formula & space group & theory & result \\
\hline
cubic TiF$_2$ & Fm$\bar{3}$m, No. 225 & GGA-PBEsol & volume of the unit cell (12 atoms) 132.3 Å³ \\
tetragonal LuPO$_4$ & P4/nbm, No. 125 & r2SCAN meta-GGA & volume of the conventional unit cell (Z = 2) 125.3 Å³ \\
monoclinic Sr$_2$GaO$_5$B & C2, No. 5 & r2SCAN+U & unit cell volume 428.4 Å³; number of formula units Z 4 \\
orthorhombic Ag$_4$Ba$_4$Ge$_2$Te$_9$ & Pbam, No. 55 & r2SCAN meta-GGA & volume of the conventional unit cell (38 atoms) 1251 Å³ \\
Nb6InC4 & Cmcm & r2SCAN meta-GGA & conventional cell volume 597.5 Å³; number of atoms in the cell 44 \\
LiSbS2 & P-3m1 & GGA-PBE & unit cell volume 84.79 Å³; number of atoms in the cell 4; volume per atom 21.20 Å³ \\
monoclinic Sn$_4$In$_4$Mg$_3$ & C2/m, No. 12 & r2SCAN meta-GGA & cell volume V (Z = 2) 559.5 Å³ \\
Ti4W8Au3 & I4/mmm & r2SCAN meta-GGA & volume of the unit cell 483.9 Å³; number of formula units Z 2 \\
rhombohedral Hf$_3$Al$_4$C$_6$ & R$\bar{3}$m, No. 166 & PET-OMat-S (machine-learned potential) & conventional cell volume (hexagonal axes, Z = 3) 468.4 Å³ \\
tetragonal Ta$_2$Mn$_3$O$_8$ & I4$_1$/a, No. 88 & HSEsol & volume of the unit cell (Z = 8) 1215 Å³ \\
tetragonal OsTa & P4/mmm, No. 123 & r2SCAN meta-GGA & unit-cell volume (2 atoms) 31.98 Å³ \\
tetragonal InBe$_2$AgTe$_4$ & I$\bar{4}$2m, No. 121 & HSE06 hybrid DFT & volume of the unit cell 445.0 Å³; number of formula units Z 2 \\
monoclinic Pb$_3$BiP$_3$O$_{12}$ & Cc, No. 9 & RPBE & volume of the conventional unit cell (Z = 4) 1248 Å³; volume per atom 16.42 Å³ \\
Y3Zn2Si & P4/mmm & SevenNet-0 (machine-learned potential) & volume of the conventional unit cell 134.9 Å³; number of formula units Z 1 \\
orthorhombic ZnHgBeTe$_3$ & Imm2, No. 44 & GGA-PBEsol & conventional cell volume (12 atoms) 334.0 Å³ \\
orthorhombic ZnMgSe$_2$ & Pmc2$_1$, No. 26 & SG4 & unit cell volume 193.6 Å³; number of formula units Z 2 \\
hexagonal Au$_5$Rb & P6/mmm, No. 191 & GGA-PBE & unit-cell volume (6 atoms) 136.2 Å³ \\
trigonal Hf$_4$N$_5$H$_2$ & P$\bar{3}$m1, No. 164 & GGA-PBEsol & cell volume V 115.5 Å³; number of atoms in the cell 11; volume per atom 10.50 Å³ \\
Li6MgHfO6 & R3 & r2SCAN meta-GGA & unit-cell volume (hexagonal axes) 396.5 Å³; number of atoms in the cell 42 \\
tetragonal Sc$_4$P$_3$Se & I4/mmm, No. 139 & LAK & volume of the unit cell 313.7 Å³; number of atoms in the cell 16 \\
monoclinic Hf$_2$TaS$_2$Se$_4$ & Cm, No. 8 & vdW-DF3-opt1 & unit cell volume 403.3 Å³; number of atoms in the cell 18; volume per atom 22.40 Å³ \\
monoclinic Nb$_2$Cu$_4$TlKS$_8$ & Pm, No. 6 & r2SCAN+SOC & volume of the conventional unit cell 376.6 Å³; number of atoms in the cell 16 \\
orthorhombic Ga$_2$TeSe & Fmmm, No. 69 & PET-MAD-S 1.6 (machine-learned potential) & volume of the unit cell 855.9 Å³; number of atoms in the cell 32 \\
rhombohedral GeAs$_2$Se$_4$ & R$\bar{3}$m, No. 166 & r2SCAN+rVV10 & unit cell volume (hexagonal axes) 476.3 Å³; number of formula units Z 3 \\